NbWC (space group P4/nmm) by PBEsol -> frequency of the lowest Γ-point optical mode (negative values denote imaginary frequencies) 109.7 1/cm, basal-plane resistivity due to electron-phonon scattering at room temperature 25.89 μΩ cm, c-axis ρ_e-ph at room temperature 22.36 μΩ cm, electron-phonon interaction constant lambda 0.894, electron mean free path λ (300 K) 4.140 nm
Pb2Ge3C5 (space group C2) by MACE-MPA-0 (machine-learned potential) -> frequency of the lowest Γ-point optical mode (negative values denote imaginary frequencies) 86.25 1/cm
Co3Ni4Fe (space group P2/m) by EAM (force field) -> frequency of the lowest Γ-point optical mode (negative values denote imaginary frequencies) 122.2 1/cm
Pd2Si (space group P-62m) by PBEsol -> frequency of the lowest Γ-point optical mode (negative values denote imaginary frequencies) 51.02 1/cm
YScAlN3 (space group P3m1) by SevenNet-l3i5 (machine-learned potential) -> frequency of the lowest Γ-point optical mode (negative values denote imaginary frequencies) 139.6 1/cm
LiAsH6 (space group R-3) by PBEsol -> frequency of the lowest Γ-point optical mode (negative values denote imaginary frequencies) 233.1 1/cm
Al2PSb (space group P-4m2), shear strain of +3.6% between the [110] and [001] directions by PBEsol -> frequency of the lowest Γ-point optical mode (negative values denote imaginary frequencies) 90.32 1/cm
ceria (ceric oxide) (space group Fm-3m), (001) biaxial strain, ε = -0.75% by PBEsol -> frequency of the lowest Γ-point optical mode (negative values denote imaginary frequencies) 287.9 1/cm